Within r2SCAN meta-GGA, BaSrMgTaO6 (F-43m) is found to have an energy above hull of 89 meV/atom, a cohesive energy of 6.06 eV/atom, a states at Fermi level of 0.41 per eV per atom, an unenhanced Sommerfeld coefficient of 9.6 mJ/(mol K²), a density of 6.56 g/cm³ and a formation energy with spin-orbit coupling of -3.007 eV/atom.